1. Ba3SrGa [C2/m]: r2SCAN meta-GGA unit cell volume (Z = 4) 1072 Å³